1. Pd2AgCu3 (P4/mmm): PBEsol volume of the conventional unit cell (Z = 1) 79.83 Å³
2. Ca-Pt compound Ca$_8$Pt (Fm$\bar{3}$m, cubic): SG4 volume of the conventional unit cell (36 atoms) 1373 Å³
3. TiGe3N5 (P3m1): r2SCAN volume of the conventional unit cell 414.0 Å³, number of atoms in the cell 36
4. Ga$_3$In$_2$P$_5$ (gallium indium phosphide) (R3m, rhombohedral): GFN1-xTB (tight binding) volume of the conventional unit cell (hexagonal axes) 710.9 Å³, number of atoms in the cell 30
5. CdAl4N4Te (R3m): r2SCAN volume of the conventional unit cell (hexagonal axes) 431.4 Å³, number of formula units Z 3
6. Hg$_3$Cd$_5$As$_4$Br$_4$ (P2/m, monoclinic): r2SCAN+rVV10 volume of the conventional unit cell 462.9 Å³, number of formula units Z 1
7. Hf$_2$Ti$_2$N$_3$ (hafnium titanium nitride) (C2/m, monoclinic): r2SCAN volume of the conventional unit cell (14 atoms) 167.9 Å³
8. hexagonal lithium iodate: revPBE+D3 volume of the conventional unit cell 130.4 Å³, number of formula units Z 2
9. ErIrGe$_3$ (erbium iridium germanide) (I4mm, tetragonal): BEEF-vdW volume of the conventional unit cell (10 atoms) 198.5 Å³
10. Ge$_3$Si (R3m, rhombohedral): PBEsol volume of the conventional unit cell (hexagonal axes) 263.8 Å³, number of formula units Z 3, volume per atom 21.99 Å³
11. Na-Rh compound Na$_2$Rh (Fm$\bar{3}$m, cubic): LDA volume of the conventional unit cell (12 atoms) 278.1 Å³
12. ZnCrTiS$_4$ (zinc chromium titanium sulfide) (Imma, orthorhombic): r2SCAN volume of the conventional unit cell (28 atoms) 514.9 Å³